First-principles data

Compound; Symmetry; System; Functional; Magnetic ions' share of the states at the poorer edge of the gap by DMFT, taken as 0 if there is no gap or a wide band sets it [%]; Electronic heat capacity coefficient by DMFT [mJ/(mol K²)]
Cr3GeC; Cmcm; double counting: fixed, bands: pbesol, kelvin: 600; PBEsol+DMFT at 600 K with a fixed double counting; 0.00; 32.5
Nb4V2Si5; Ibam; -; PBEsol+DMFT at 600 K with a fixed double counting; 0.00; 19.1
MnFeAl; P4/nmm; -; r2SCAN+DMFT at 600 K with a fixed double counting; 0.00; 37.14
Nb10V14GaSn7H2; Cmmm; double counting: fixed, bands: pbesol, kelvin: 600; PBEsol+DMFT at 600 K with a fixed double counting; 0.00; 180
Y5Ni2Bi; I4/mcm; -; PBEsol+DMFT at 600 K with a fixed double counting; 0.00; 18.96
ScHf4NbSi4; P4/m; -; r2SCAN+DMFT at 600 K with a fixed double counting; 0.00; 19.14
HfTi7; P63/mmc; double counting: fixed, bands: pbesol, kelvin: 600; PBEsol+DMFT at 600 K with a fixed double counting; 0.00; 34.4
Ni2BeSi; P21; double counting: fixed, bands: pbesol, kelvin: 600; PBEsol+DMFT at 600 K with a fixed double counting; 0.00; 3.2
FeCo7; Fm-3m; -; r2SCAN+DMFT at 600 K with a fixed double counting; 0.00; 84.8
V5Ga2C3; R-3m; -; r2SCAN+DMFT at 600 K with a fixed double counting; 0.00; 14
Hf2V3Ga; P63/mmc; double counting: fixed, bands: pbesol, kelvin: 600; PBEsol+DMFT at 600 K with a fixed double counting; 0.00; 31.2
Ti10CrSb5; I422; -; r2SCAN+DMFT at 600 K with a fixed double counting; 0.00; 42.2
VRh; Pm-3m; double counting: fixed, bands: pbesol, kelvin: 600; PBEsol+DMFT at 600 K with a fixed double counting; 0.00; 27.0
CoP; Pnma; double counting: fixed, bands: r2scan, kelvin: 600; r2SCAN+DMFT at 600 K with a fixed double counting; 0.00; 2.8
Ni2Rh2Zn; I4/mmm; double counting: fixed, bands: r2scan, kelvin: 600; r2SCAN+DMFT at 600 K with a fixed double counting; 0.00; 27.0
cubic Co3Se4; -; -; PBEsol+DMFT at 600 K with a fixed double counting; 0.00; 23.17
Ti3OsIr; C2/m; -; r2SCAN+DMFT at 600 K with a fixed double counting; 0.00; 12.5
TaNiB; Pmmn; -; r2SCAN+DMFT at 600 K with a fixed double counting; 0.00; 2.7
Fe3Al2Si; P-3m1; -; r2SCAN+DMFT at 600 K with a fixed double counting; 0.00; 19.8
Y3Ni2Cu9; Immm; -; PBEsol+DMFT at 600 K with a fixed double counting; 0.00; 16.0
Ca7Ni20H23; Cmmm; double counting: fixed, bands: pbesol, kelvin: 600; PBEsol+DMFT at 600 K with a fixed double counting; 0.00; 180
Hf2NiGa3; Cm; -; r2SCAN+DMFT at 600 K with a fixed double counting; 0.00; 5.76
Fe5Si3; P63/mcm; -; PBEsol+DMFT at 600 K with a fixed double counting; 0.00; 110.4
Ti3VFe4Sb4; Pm; -; PBEsol+DMFT at 600 K with a fixed double counting; 0.00; 96